Simulation summary

compound & symmetry & method & result \\
\hline
CsZnP & P6_3/mmc & TM & volume of the conventional unit cell (Z = 2) 164.5 Å³ \\
Hf3SSe5 & P3m1 & PET-OMAD-S+D3(BJ) (machine-learned potential) & volume of the conventional unit cell (Z = 1) 199.0 Å³ \\
CaInAlCl6 & P312 & optPBE-vdW & volume of the conventional unit cell 264.4 Å³; number of formula units Z 1 \\
L21 ScPd2In & - & r²SCAN & volume of the conventional unit cell (Z = 4) 278.6 Å³; volume per atom 17.41 Å³ \\
CaCuSnO4 & I4mm & MACE-MPA-0 (machine-learned potential) & volume of the conventional unit cell (Z = 2) 170.6 Å³ \\
Pb3Zr2Se7 & I4/mmm & DFT-LDA & volume of the conventional unit cell (Z = 2) 643.0 Å³ \\
NiTeSe4 & C2/m & r2SCAN+rVV10 & volume of the conventional unit cell (12 atoms) 272.4 Å³ \\
Ba2AlNbO6 & Fm-3m & PET-OMat-S (machine-learned potential) & volume of the conventional unit cell 525.9 Å³; number of formula units Z 4; volume per atom 13.15 Å³ \\
Ta5NbFe7 & R3m & SevenNet-l3i5 (machine-learned potential) & volume of the conventional unit cell (hexagonal axes) 548.0 Å³; number of formula units Z 3 \\
La3CSb & Pm-3m & HSE & volume of the conventional unit cell 138.9 Å³; number of formula units Z 1 \\
Be2MgCdSe4 & I-4 & r²SCAN & volume of the conventional unit cell 347.9 Å³; number of atoms in the cell 16 \\
Ba7Nb6O21 & R-3m & r²SCAN & volume of the conventional unit cell (hexagonal axes, Z = 3) 1449 Å³ \\
cubic GeTe & - & r2SCAN+rVV10 & volume of the conventional unit cell (8 atoms) 210.1 Å³ \\
Zr4Ti5As2 & Pbam & DFT-LDA & volume of the conventional unit cell 387.9 Å³; number of atoms in the cell 22 \\
In2Al2N3P & Cm & MACE-MPA-0+D3(BJ) (machine-learned potential) & volume of the conventional unit cell 238.9 Å³; number of formula units Z 2 \\
NbCo2 & Fd-3m & SevenNet-0 (machine-learned potential) & volume of the conventional unit cell (24 atoms) 307.8 Å³ \\
CrZrTaC3 & Imm2 & GGA-PBEsol & volume of the conventional unit cell 130.1 Å³; number of atoms in the cell 12 \\
ZrV2C2 & Immm & r2SCAN+D3(BJ) & volume of the conventional unit cell (10 atoms) 121.5 Å³ \\
Ba4H4At3I & I4mm & r2SCAN+SOC & volume of the conventional unit cell (Z = 2) 736.9 Å³ \\
polar orthorhombic HfO2 & Pca2_1 & SevenNet-l3i5 (machine-learned potential) & volume of the conventional unit cell 135.3 Å³; number of atoms in the cell 12; volume per atom 11.27 Å³ \\
C6H12N2S4 & P-1 & DFT-LDA & volume of the conventional unit cell 228.7 Å³; number of formula units Z 1 \\
In2O3 & C2/m & DFT-LDA & volume of the conventional unit cell 259.8 Å³; number of formula units Z 4 \\
Ta2NbTe2Se4 & P3m1 & r2SCAN+rVV10 & volume of the conventional unit cell 222.7 Å³; number of formula units Z 1; volume per atom 24.74 Å³ \\
Cd2HgS2Se & P3m1 & r²SCAN & volume of the conventional unit cell (6 atoms) 160.8 Å³; volume per atom 26.81 Å³ \\